With r²SCAN+rVV10, we obtain for tetragonal Y2BiO2(001) on a rock-salt LiF(100) substrate a closest atomic contact across the interface of 3.41 Å and an interfacial dipole of 0.255 eV. Calculations on Fd-3m SrPd2(110) on F-43m SiGe(110) with r²SCAN+rVV10 yield a closest atomic contact across the interface of 2.33 Å and an interfacial dipole of -1.10 eV. Calculations on WC-type MoP(10-10) on a monoclinic ZrSe3(001) substrate with r²SCAN+rVV10 yield a closest atomic contact across the interface of 3.30 Å and an interfacial dipole of 0.26 eV. Calculations on delafossite PtCoO2(0001) on an orthorhombic SrCaSn(001) substrate with r²SCAN+rVV10 yield a closest atomic contact across the interface of 2.16 Å and an interfacial dipole of 5.39 eV. Calculations on antiperovskite Ti3InN(100) on a tetragonal SnO(001) substrate with r²SCAN+rVV10 yield a closest atomic contact across the interface of 2.87 Å and an interfacial dipole of 0.37 eV. Calculations on C15 NdMg2(110) on a pyrochlore La2Zr2O7(110) substrate with r²SCAN+rVV10 yield a closest atomic contact across the interface of 1.98 Å and an interfacial dipole of 1.34 eV. With r²SCAN+rVV10, we obtain for chalcopyrite AgAlTe2(110) on a SiO2(100) (I-42d) substrate a closest atomic contact across the interface of 1.71 Å. With r²SCAN+rVV10, we obtain for hexagonal Co(0001) on a rhombohedral KLaO2(0001) substrate a closest atomic contact across the interface of 3.18 Å and an interfacial dipole of 3.23 eV. With r²SCAN+rVV10, we obtain for bcc W(111) on a rhombohedral ZnTiO3(0001) substrate a closest atomic contact across the interface of 1.98 Å and an interfacial dipole of 0.57 eV. Calculations on C2/m Hf2Te(100) on P2/c ZnWO4(110) with r²SCAN+rVV10 yield a closest atomic contact across the interface of 2.08 Å and an interfacial dipole of -1.46 eV. With r²SCAN+rVV10, we obtain for tetragonal TaP(001) on a bcc K(100) substrate a closest atomic contact across the interface of 3.52 Å and a ΔΦ (TaP relative to K) of 2.21 eV. With r²SCAN+rVV10, we obtain for hexagonal Tm(10-10) on a rock-salt KF(100) substrate a closest atomic contact across the interface of 2.21 Å and an interfacial dipole of 3.99 eV.